First-principles data

| compound | space group | theory | remark | result |
|---|---|---|---|---|
| OsTa₂B₂ | No. 127 | r2SCAN | - | volume of the unit cell (10 atoms) 118.9 Å³; volume per atom 11.89 Å³ |
| NiRhMo₂ | No. 47 | LDA | - | volume of the unit cell 52.94 Å³; number of atoms in the cell 4 |
| Al₂GaScO₆ | No. 146 | MACE-MPA-0 (machine-learned potential) | - | volume of the unit cell (hexagonal axes, 30 atoms) 294.3 Å³; volume per atom 9.810 Å³ |
| Ta₃CdB₈ | No. 191 | SevenNet-0 (machine-learned potential) | - | volume of the unit cell 113.8 Å³; number of atoms in the cell 12 |
| zirconium nickel stannide half-Heusler | - | PBE | - | volume of the unit cell 232.8 Å³; number of formula units Z 4; volume per atom 19.40 Å³ |
| 6R-plumbous iodide | No. 166 | LDA | - | volume of the unit cell (hexagonal axes, Z = 3) 354.9 Å³; volume per atom 39.43 Å³ |
| In2Al4P3Sb3 | P3m1 | r2SCAN | - | volume of the unit cell (12 atoms) 318.7 Å³ |
| ilmenite nickel titanium trioxide | - | HSE06 | not the ground state | volume of the unit cell (hexagonal axes, 30 atoms) 301.2 Å³; volume per atom 10.04 Å³ |
| Mn₂Pb₄O₇ | No. 64 | PBE+U | - | volume of the unit cell 846.0 Å³; number of atoms in the cell 52 |
| Ti₃Rh₄Te₄ | No. 121 | r2SCAN+rVV10 | - | volume of the unit cell (Z = 2) 449.7 Å³; volume per atom 20.44 Å³ |
| SnZrSr₂O₆ | No. 25 | SevenNet-l3i5 (machine-learned potential) | - | volume of the unit cell (10 atoms) 143.8 Å³; volume per atom 14.38 Å³ |
| rock salt titanium(III) nitride | No. 225 | r2SCAN | - | volume of the unit cell (Z = 4) 75.76 Å³; volume per atom 9.470 Å³ |
| PuAuO₅ | No. 2 | r2SCAN | - | volume of the unit cell 102.5 Å³; number of formula units Z 1 |
| Ca2ZrMoO6 | P21/c | r2SCAN+U | - | volume of the unit cell (Z = 2) 249.4 Å³; volume per atom 12.47 Å³ |
| La2YMoO6 | P1 | HISS | not the ground state | volume of the unit cell 309.7 Å³; number of formula units Z 2 |
| WS₂ (tungsten(IV) sulfide) | No. 164 | PBE+D3(BJ) | - | volume of the unit cell 51.71 Å³; number of formula units Z 1 |